Calculated properties

At the r2SCAN meta-GGA level, SrCaZnIn (F-43m) shows an elastic constant C11 of 46.3 GPa, an elastic constant C12 of 27.0 GPa and an elastic constant C44 of 30.2 GPa.
According to r2SCAN meta-GGA, SrAg(SeO3)2 (C2/c) has an elastic constant C11 of 47.1 GPa, an elastic constant C12 of 30.5 GPa, an elastic constant C13 of 31.2 GPa, an elastic constant C22 of 101 GPa, an elastic constant C23 of 53.7 GPa and an elastic constant C33 of 85.0 GPa.
At the r2SCAN+rVV10 level, TiSe(10-10) [P6_3/mmc] on a MoSe2(0001) [P6_3/mmc] substrate shows a minimum distance across the interface d_min of 3.32 Å and an interface dipole potential of -0.34 eV.
According to DFT-LDA, Sr2Zn4Ga3Sn (P-4m2) has an electronic density of states near the Fermi level (within about 0.2 eV) of 0.359 states/eV per atom.
According to r2SCAN meta-GGA, Ba6RhIn2 (P21/c) has a Vzz(Rh) of -1.32 ×10²¹ V/m², a ηQ(Rh) of 0.78, a Vzz(In) of -3.27 ×10²¹ V/m², a ηQ(In) of 0.47, an abs(CQ) for In of 61.1 MHz and a highest-frequency In NQR line of 10.0 MHz.
At the r2SCAN+rVV10 level, La6BiSb3Te2 (C2/m) shows a Vzz(Bi) of 3.51 ×10²¹ V/m², a ηQ(Bi) of 0.41, an abs(CQ) for Bi of 35.8 MHz, a highest-frequency Bi NQR line of 5.89 MHz, a Vzz(Te) of 1.12 ×10²¹ V/m² and a ηQ(Te) of 0.78.
At the DD-PBE0 level, C6H8N10O10 (P-1) ((001)-plane biaxial strain: +1%, cell clamped out of plane) shows a calculated direct band gap of 5.183 eV.
At the r2SCAN meta-GGA level, Ag3Al2F9 (R-3c) shows an effective mass of electrons of 0.51 m_e.
At the r2SCAN meta-GGA level, CaGa2SnO6 (R-3) shows an n-type DOS effective mass of 0.37 m_e, a CB effective density of states at 300 K of 5.6e+18 cm⁻³, an energy distance from the lowest conduction band to the next of 3.62 eV, a mh of 4.1 m_e, a density-of-states mass md* for holes of 18 m_e and a valence band effective density of states Nv at 300 K of 2e+21 cm⁻³.
According to GW (G₀W₀@r2SCAN), BiScWO6 (P-31c) has a calculated band gap of 2.78 eV.
At the r2SCAN+rVV10 level, La6TcBr10 (P-1) shows an electron effective mass me* at 19° to [10−1] of 1.9 m_e, an electron effective mass me* at 10° to [101] of 5.2 m_e and a conduction-band effective mass 8° off the ac-plane normal of 31 m_e.
According to r2SCAN meta-GGA, CaFeCuC (P4/nmm) (remark: With all its spins parallel, the crystal lies 0.96 meV per spin above this order in r2SCAN, which is far less than in the model. So its spins don't follow the model, and none of these values can be relied on) has a Weiss temperature of -135 K.